Simulation summary

r²SCAN predicts that Rh4Zn3Si in I4/mmm has a permittivity at 633 nm (ε1) of 2.0 and a permittivity at 633 nm (ε2) of 16.
PBEsol predicts that a neutral missing Ca atom (site 2 of 2) in rhombohedral AgRuCa2O6 in R3, No. 146 (40-atom simulation cell) has a net spin moment of the cell of 2 μB and a largest spin moment on one atom of 0.363 μB.
r²SCAN gives orthorhombic Ga5Ru6Mg in Immm, No. 71 an elastic constant (C44) of 120 GPa, an elastic constant (C55) of 70.4 GPa and an elastic constant (C66) of 116 GPa.
PBEsol predicts that rhombohedral CrGa2ScO6 in R3, No. 146 (remark: doubtful) has a hole mass (harmonic mean over directions) of 4.074 m_e.
r²SCAN+U gives Ni2ScTaO6 in R3 an isochoric specific heat at 298 K of 0.436 J/(g K).
r²SCAN gives tetragonal RhCo3Mn4 in I4/mmm, No. 139 a bulk modulus of 195 GPa.
r²SCAN predicts that rhombohedral Sc8CP3S3 in R-3m, No. 166 has a reflectance (450 nm) of 33 %, a reflectance (550 nm) of 27 %, a reflectance (633 nm) of 20 % and a reflectance (650 nm) of 19 %.
HSE06 gives a neutral missing Co atom (6-fold site) in tetragonal NiCo5S8 in I-4m2, No. 119 (28-atom simulation cell) a density of states within about 0.4 eV of the Fermi level of 0.281 states/eV per atom.
r²SCAN with HSE06 band edges predicts that crystalline Nb3ScN4 on amorphous hafnium silicate, with 2 interfacial O atoms per nm² (remark: a learned potential made the glass; doubtful) has a hole barrier of 3.821 eV.
PBEsol gives tetragonal AlNi2V in P4/mmm, No. 123 (+2% biaxial strain in (001), no Poisson relaxation) a density of states within about 0.2 eV of the Fermi level of 0.982 states/eV per atom, a mean Fermi velocity of 3.137 10⁵ m/s, an energy relative to the unstrained cell of 11.26 meV/atom and a mean in-plane stress, positive in tension of 7.349 GPa.
HSE06 + spin-orbit coupling predicts that orthorhombic SrBa3Ge2 in Ibam, No. 72 has a undoped Seebeck coefficient with scattering by density of states (300 K) of -351 μV/K, a undoped Seebeck coefficient with scattering by density of states (600 K) of -206 μV/K and a undoped Seebeck coefficient with scattering by density of states (900 K) of -141 μV/K.
r²SCAN+rVV10 predicts that orthorhombic MoCs2Se4 in Pnma, No. 62 has a rms displacement along one axis at 298 K (Cs) of 0.167 Å, a rms displacement along one axis at 298 K (Mo) of 0.130 Å and a rms displacement along one axis at 298 K (Se) of 0.169 Å.
r²SCAN gives tetragonal Al2ZnFe5 in I4/mmm, No. 139 a field gradient Vzz (Zn) of -2.68 ×10²¹ V/m², a field gradient's asymmetry (Zn) of 0.00, a quadrupole coupling size (Zn) of 7.90 MHz, a highest NQR line (Zn) of 2.37 MHz, a field gradient Vzz (Al) of -0.89 ×10²¹ V/m² and a field gradient's asymmetry (Al) of 0.28.
r²SCAN gives tetragonal RhRb2Cl2F4 in I4/mmm, No. 139 a hole mass (in the ab plane) of 4.4 m_e and a hole mass (along c) of 2.7 m_e.
r²SCAN predicts that Zr2Ta3Ga4 in P21/c has a resistivity times mean free path along worst axis of 33.8 ×10⁻¹⁶ Ω m².
r²SCAN gives BiTiRuO6 in P312 a distance to the next valence band of its spin of 0.49 eV.